According to DFT (r2SCAN), interstitial H in Pr2Ni2Sn (Immm) (remark: 4f moments left out) has a binding energy of a single interstitial H atom of 0.51 eV, a volume occupied by a single inserted H atom of 4.4 Å^3 and a change in total magnetic moment of the cell on adding one H atom of 0.00 Bohr magnetons. At the r2SCAN+rVV10 level, PbO (P63mc) shows a ρ of 8.78 g cm⁻³, a formation energy ΔEcp relative to the most competing phases of 280 meV per atom and an E_coh per atom of 3.97 eV per atom. Experiment gives PbO (phase not stated) a density of 9.53 g/cm³. Experiment gives PbO (red, P4/nmm) a cohesive energy of 3.4214 eV per atom (0 K). At the r2SCAN+rVV10 level, triclinic Sr3La2Hf3O12 (P1, triclinic) shows a volume per atom of 14.4 Å³ per atom. At the PET-MAD-S 1.6 (machine-learned potential) level, Zr2P2S (P-3m1) shows a volume per atom of 19.7 Å³ per atom. According to DFT (r2SCAN), trirutile-type MgTa2O6 has a ρ of 7.81 g cm⁻³ and an E_coh per atom of 6.99 eV per atom. According to DFT (r2SCAN), xenotime ErPO4 has an optical dielectric constant of 3.12, a minimum optical vibrational frequency of 119 cm⁻¹, a maximum zone-center phonon frequency with LO-TO splitting of 1192 cm⁻¹ and a Reststrahlen band width (Re ε < 0) within 770–1250 cm⁻¹ of 60 cm⁻¹. At the PBE+D3(BJ) level, a neutral tungsten-site vacancy (next to 6 S) in hexagonal WSeS (P-6m2, hexagonal) (24-atom simulation cell) (remark: doubtful: the moment doesn't fit the electron count, so bands are partly filled on this k-mesh) shows a net spin magnetization integrated over the cell of 0.699 Bohr magnetons and a largest atomic spin magnetic moment of 0.115 Bohr magnetons. According to DFT (PBEsol), monoclinic CuRhO2 (C2/m, monoclinic) has a lattice parameter a of 5.319 Å, a b-axis lattice constant of 3.071 Å, a lattice parameter c of 5.921 Å, a ρ of 7.142 g cm⁻³, an average nearest-neighbor distance of 1.879 Å and an average distance between Rh and its 6 nearest neighbours of 2.034 Å.